Hg4S3Te [P3m1, No. 156] by r²SCAN+D3(BJ) → unit-cell volume (8 atoms) 224.4 Å³
Zn2GeO4 (zinc orthogermanate) [R-3, No. 148] by B3LYP → unit-cell volume (hexagonal axes, 126 atoms) 1731 Å³, volume per atom 13.74 Å³
SrB12Cl12 [P31c, No. 159] by r2SCAN → unit-cell volume (Z = 2) 1049 Å³
Nb2Ni3P4 [P2/m] by r²SCAN+rVV10 → unit-cell volume 258.3 Å³, number of atoms in the cell 18, volume per atom 14.35 Å³